Computed values

formula; symmetry; theory; remark; result
AgCo; P-6m2, No. 187; PBE; another spin order may be lower; net moment 1.69 μB/formula unit
Cl4MgMn; P2/m, No. 10; r2SCAN+rVV10+SOC; other calculations of this phase find no net moment; total spin moment 5.00 μB per formula unit